Simulation summary

Q: What does r2SCAN give for K2BiCu3F12 in R-3m?
A: The energy above the convex hull is 52 meV per atom, the atomization energy per atom is 3.71 eV per atom, the electronic DOS g(E_F) is 0.05 per eV per atom, the γ_band is 2.2 mJ/(mol K²), the volumetric mass density is 4.59 g cm⁻³ and the E_form (SOC) is -2.217 eV per atom.

Q: What does PBEsol+DMFT give for niobium(IV) oxide (NbO2) in Fmm2, #42?
A: The linear specific heat coefficient γ is 6.690 mJ/(mol K²).

Q: What does r2SCAN give for Cr5MnRh6 in Cmmm?
A: The energy above the convex hull is 0.0 meV per atom, the atomization energy per atom is 4.64 eV per atom, the electronic DOS g(E_F) is 0.97 per eV per atom, the γ_band is 27.5 mJ/(mol K²) and the volumetric mass density is 9.48 g cm⁻³.

Q: What does r2SCAN give for Be2Sn2As3P in C2, #5?
A: The vibrational entropy at 50 K is 21.6 J/(mol K), the vibrational entropy at 100 K is 68.8 J/(mol K), the vibrational entropy at 200 K is 153.6 J/(mol K), the vibrational entropy at 298 K is 217.6 J/(mol K), the vibrational entropy at 600 K is 345.6 J/(mol K) and the vibrational entropy at 1000 K is 444.8 J/(mol K).